First-principles data

RbV2SbO8 [C2/m] by r²SCAN → atomic volume 16.8 A^3/atom
AlAg₂ [P6̄2m] by r²SCAN → atomic volume 16.4 A^3/atom
Hg₂KRb₃F₉ [P3̄m1] by r²SCAN → atomic volume 19.2 A^3/atom
PuTlNa₂Br₈ [P2/m] by r²SCAN+rVV10 → atomic volume 31.7 A^3/atom